Calculations on rubidium tetraperoxoniobate [I$\bar{4}$2m] with r²SCAN (remark: signs depend on the cell's orientation) yield a d$_{14}$ (SHG) of -0.80 pm/V. With r²SCAN, we obtain for calcium monocarboaluminate (Ca$_4$Al$_2$(CO$_3$)(OH)$_{12}$·5H$_2$O) (remark: signs depend on the cell's orientation) a d$_{11}$ (SHG) of 0.42 pm/V, a d$_{13}$ (SHG) of -0.25 pm/V, a d$_{16}$ (SHG) of 0.18 pm/V, a d$_{23}$ (SHG) of -0.08 pm/V, a d$_{14}$ (SHG) of 0.07 pm/V and a d$_{31}$ (SHG) of -0.05 pm/V. With r²SCAN, we obtain for luzonite-type In$_{0.25}$Ga$_{0.75}$P [P$\bar{4}$3m] (remark: signs depend on the cell's orientation) a d$_{14}$ (SHG) of 49.4 pm/V. Calculations on LuCuS$_2$ [P3m1] with r²SCAN (remark: signs depend on the cell's orientation) yield a d$_{33}$ (SHG) of -46.9 pm/V, a d$_{31}$ (SHG) of 9.55 pm/V and a d$_{22}$ (SHG) of 2.38 pm/V. With r²SCAN, we obtain for KHTeOF$_4$ [P2$_1$] (remark: signs depend on the cell's orientation) a d$_{23}$ (SHG) of -0.17 pm/V, a d$_{14}$ (SHG) of 0.16 pm/V, a d$_{22}$ (SHG) of 0.05 pm/V and a d$_{16}$ (SHG) of 0.03 pm/V. With r²SCAN, we obtain for Ag$_2$GeS$_3$ [Cc] (remark: signs depend on the cell's orientation) a d$_{32}$ (SHG) of -50.2 pm/V, a d$_{12}$ (SHG) of 50.2 pm/V, a d$_{31}$ (SHG) of -16.9 pm/V, a d$_{13}$ (SHG) of 13.6 pm/V, a d$_{33}$ (SHG) of -13.2 pm/V and a d$_{11}$ (SHG) of -10.2 pm/V. With r²SCAN, we obtain for Na3VO4·3H2O [R3] (remark: signs depend on the cell's orientation) a d$_{22}$ (SHG) of 1.79 pm/V, a d$_{33}$ (SHG) of 1.59 pm/V, a d$_{31}$ (SHG) of -0.98 pm/V and a d$_{11}$ (SHG) of 0.43 pm/V. With r²SCAN, we obtain for Hf$_3$SiO$_8$ [P$\bar{4}$3m] (remark: signs depend on the cell's orientation) a d$_{14}$ (SHG) of -2.72 pm/V.